Formula  Symmetry  Case  Method  Result
Mg4Ti3VN8  P63/mmc  j: 0.2, double counting: following, bands: pbesol, kelvin: 600  PBEsol+DMFT at 600 K with J = 0.2 eV  magnetic ions' share of the states at the poorer edge of the gap by DMFT, taken as 0 if there is no gap or a wide band sets it 0.00 %
B2 FeCo  No. 221  double counting: fixed, bands: pbesol, kelvin: 600  PBEsol+DMFT at 600 K with a fixed double counting  magnetic ions' share of the states at the poorer edge of the gap by DMFT, taken as 0 if there is no gap or a wide band sets it 0.00 %; mean lasting moment of the Fe atoms by DMFT 2.40 μB
NiPd$_{3}$Cu$_{2}$  No. 123  j: 0.1, double counting: fixed, bands: pbesol, kelvin: 600  PBEsol+DMFT at 600 K with J = 0.1 eV and a fixed double counting  magnetic ions' share of the states at the poorer edge of the gap by DMFT, taken as 0 if there is no gap or a wide band sets it 0.00 %
Co2CrSi  Fm-3m  -  PBEsol+DMFT at 600 K with a fixed double counting  magnetic ions' share of the states at the poorer edge of the gap by DMFT, taken as 0 if there is no gap or a wide band sets it 0.00 %
CrV3O6  P1  double counting: fixed, bands: r2scan, kelvin: 600  r2SCAN+DMFT at 600 K with a fixed double counting  magnetic ions' share of the states at the poorer edge of the gap by DMFT, taken as 0 if there is no gap or a wide band sets it 0.00 %
Ni$_{4}$Pd$_{13}$Sn$_{3}$  No. 123  double counting: fixed, bands: r2scan, kelvin: 600  r2SCAN+DMFT at 600 K with a fixed double counting  magnetic ions' share of the states at the poorer edge of the gap by DMFT, taken as 0 if there is no gap or a wide band sets it 0.00 %
LaCo$_{2}$Ga  No. 51  double counting: fixed, bands: pbesol, kelvin: 600  PBEsol+DMFT at 600 K with a fixed double counting  magnetic ions' share of the states at the poorer edge of the gap by DMFT, taken as 0 if there is no gap or a wide band sets it 0.00 %
mackinawite (FeS)  -  u: 6.8, double counting: fixed, bands: r2scan, kelvin: 600  r2SCAN+DMFT at 600 K with U = 6.8 eV and a fixed double counting  magnetic ions' share of the states at the poorer edge of the gap by DMFT, taken as 0 if there is no gap or a wide band sets it 0.00 %